DFT-r2SCAN predicts that InTi₃N [C2/m] has a real part of the dielectric function at 633 nm of 1.3 and an imaginary part of the dielectric constant at a wavelength of 633 nm of 22.